Simulation summary

Q: What does DFT (r2SCAN) give for tetragonal TiW$_2$ [I4/mmm, tetragonal]?
A: The bulk resistivity times mean free path along the axis where the product is largest is 13.7 ×10⁻¹⁶ Ω m².

Task: estimate the r2SCAN+rVV10 result for hexagonal BaPtSb (10$\bar{1}$0) [P$\bar{6}$m2, hexagonal] (outermost layer Pt, subsurface Sb).
Answer: E$_{vac}$ − E$_F$ 4.98 eV

Task: estimate the DFT (r2SCAN) result for monoclinic K$_3$Cu$_8$S$_6$ [C2/m, monoclinic].
Answer: K$_0$ 44 GPa

Task: estimate the r2SCAN+rVV10 shifted to the HSE06 gap result for monoclinic LiTlPuCl$_5$ [C2/c, monoclinic].
Answer: refractive index n for 589 nm light polarised at 13° to the c axis 1.72, RI at 589 nm (vibration direction 34° from a) 1.76 and refractive index along the b axis at 589 nm 1.76

Q: What does DFT (r2SCAN) give for MgAlVO4 [Imma]?
A: The mean-field ordering temperature is 435 K and the θ$_{CW}$ is -382 K.

Task: estimate the hybrid DFT (HSE06) result for monoclinic GaSbI [C2/m, monoclinic].
Answer: computed bandgap 1.17 eV

Task: estimate the DFT (r2SCAN) result for BiMg2GaO6 [R3].
Answer: elastic constant C$_{11}$ 293 GPa, elastic constant C$_{12}$ 118 GPa, elastic constant C$_{13}$ 96.7 GPa, elastic constant C$_{33}$ 271 GPa, elastic constant C$_{44}$ 83.4 GPa and elastic constant C$_{14}$ 7.6 GPa

Task: estimate the r2SCAN+rVV10 result for TlPSe₂S [Immm].
Answer: heat of formation -0.30 eV/atom

Task: estimate the DFT (r2SCAN) result for Li2CeBiS4 [P2/m].
Answer: net spin moment 0.12 μB/atom

Q: What does r2SCAN+rVV10 give for triclinic C$_8$H$_{10}$BrNO [P$\bar{1}$, triclinic]?
A: The average second-order on-site IFC of C atoms is 797 N/m, the average second-order on-site IFC of H atoms is 228 N/m, the average second-order on-site IFC of O atoms is 452 N/m, the average second-order on-site IFC of N atoms is 914 N/m and the average second-order on-site IFC of Br atoms is 35 N/m.

Task: estimate the DFT (r2SCAN) result for cubic TcGe (210) [P2$_1$3, cubic].
Answer: E$_{vac}$ − E$_F$ 4.53 eV

Q: What does DFT (r2SCAN) give for hexagonal ordered SrAuP$_{0.5}$As$_{0.5}$ (11$\bar{2}$0) [P$\bar{6}$m2, hexagonal] (d$_{slab}$ = 6.6 Å)?
A: The surface electron affinity χ is 3.88 eV.

Q: What does DFT (r2SCAN) give for tetragonal Sc$_2$CuAu [P4/mmm, tetragonal]?
A: The ε$_2$^inter(3 eV) is 7.1 and the ε$_2$^inter(5 eV) is 8.4.

Task: estimate the DFT (r2SCAN) result for the (100) surface of Y2RhGa3 [Cm] (ending in half a plane of Y over Ga).
Answer: E$_{vac}$ − E$_F$ 3.77 eV

Q: What does DFT (PBEsol) give for YZrPt4Al2 [P-6m2]?
A: The lowest zone-center optical phonon frequency (negative if imaginary) is 66.33 1/cm, the ab-plane electron-phonon resistivity at room temperature is 19.60 micro-ohm cm, the c-axis ρ$_e$-ph at room temperature is 42.40 micro-ohm cm, the λ$_{ep}$ is 0.388 and the electron MFP at room temperature is 6.650 nm.

Task: estimate the DFT (r2SCAN) result for cubic NiGe$_2$ (311) [Fm$\bar{3}$m, cubic] (d$_{slab}$ = 8.5 Å).
Answer: computed bandgap 0.00 eV

Q: What does PET-OMAD-S (machine-learned potential) give for niobium on the palladium site ($\mathrm{Nb_{Pd}}$) in delta-Pd$_2$Al$_3$ [P$\bar{3}$m1, trigonal] (1 in every 18 substituted)?
A: The substitution energy E$_{sub}$ is 3.47 eV.

Q: What does r2SCAN+U give for trigonal Sr$_3$CrNb$_2$O$_9$ [P$\bar{3}$m1, trigonal] (remark: has imaginary modes; without LO-TO splitting)?
A: The maximum zone-center phonon frequency (no LO-TO splitting) is 798 1/cm.

Task: estimate the optB88-vdW result for trigonal SrAg$_2$Se$_2$ [P$\bar{3}$m1, trigonal].
Answer: lowest zone-center optical phonon frequency (negative if imaginary) 48.97 1/cm

Task: estimate the r2SCAN+U result for orthorhombic CsBiWO$_6$ [Imma, orthorhombic].
Answer: cell volume per atom 16.4 A^3/atom

Q: What does r2SCAN+U shifted to the HSE06 gap give for triclinic FeIn$_2$SnO$_6$ [P1, triclinic]?
A: The n(589 nm) nearly ⊥ ab is 2.09, the RI at 589 nm (vibration direction 13° from a) is 2.14 and the RI at 589 nm (vibration direction 42° from b) is 2.14.

Task: estimate the DFT (r2SCAN) result for trigonal Cs$_3$CaTc$_2$O$_8$ [P$\bar{3}$m1, trigonal].
Answer: Tc–O nearest-neighbor distance 1.75 angstrom, Ca–O nearest-neighbor distance 2.37 angstrom and Cs–O nearest-neighbor distance 2.91 angstrom

Task: estimate the r2SCAN with HSE06 band edges result for lithium on the calcium site ($\mathrm{Li_{Ca}}$) in orthorhombic Ca$_2$VO$_4$Cl [Pbcm, orthorhombic] (Wyckoff position 4d (0.36, 0.53, 0.25), growth conditions most favorable for the defect) (remark: further charges may be stable).
Answer: E$_{form}$ at the VBM (q = 0) 1.82 eV and E$_{form}$ at the VBM (q = -1) 3.37 eV

Q: What does PET-MAD-S 1.6 (machine-learned potential) give for rhombohedral ZrV$_3$C$_4$ [R$\bar{3}$m, rhombohedral] (remark: without LO-TO splitting)?
A: The maximum zone-center phonon frequency (no LO-TO splitting) is 752 1/cm.

Q: What does HSE06+D3 give for zinc-blende GaSb [F-43m]?
A: The net spin moment is 0.00 μB/atom.

Task: estimate the r2SCANh result for CdZn2S3 [Cc].
Answer: heat of formation -0.95 eV/atom

Q: What does DFT (r2SCAN) give for tetragonal Ti$_4$N$_3$ [I4/mmm, tetragonal] (under an applied pressure of 2.5 GPa)?
A: The ΔV/V is -0.997 %.

Q: What does r2SCAN+SOC give for hole carriers in monoclinic C$_8$H$_{10}$K$_2$N$_2$Zn [C2/c, monoclinic]?
A: The largest ratio of power factor to scattering time at room temperature is 6.1 ×10¹⁰ W/(m K² s), the largest ratio of power factor to scattering time at 600 K is 7.9 ×10¹⁰ W/(m K² s) and the largest ratio of power factor to scattering time at 900 K is 8.4 ×10¹⁰ W/(m K² s).

Q: What does DFT (r2SCAN) give for monoclinic RhSi [P2$_1$/c, monoclinic]?
A: The average QTAIM atomic volume of Rh is 16.1 Å3 and the average QTAIM atomic volume of Si is 10.3 Å3.

Task: estimate the DFT (r2SCAN) result for orthorhombic LiEu$_3$O$_4$ [Pnma, orthorhombic].
Answer: ε$_2$^inter(0.5 eV) 4.8, ε$_2$^inter(0.75 eV) 2.4, ε$_2$^inter(1 eV) 1.3, ε$_2$^inter(1.25 eV) 1.5, ε$_2$^inter(1.5 eV) 1.8 and ε$_2$^inter(2 eV) 2.3

Task: estimate the hybrid DFT (HSE06) result for tetragonal BaZnAg$_3$ [I4mm, tetragonal].
Answer: cell volume per atom 24.9 A^3/atom

Task: estimate the r2SCAN+rVV10 result for P4/nmm LaOF(001) on Pm-3m RuAl(100) (remark: this method missed its lab check).
Answer: film's through-thickness static dielectric constant κ 10.7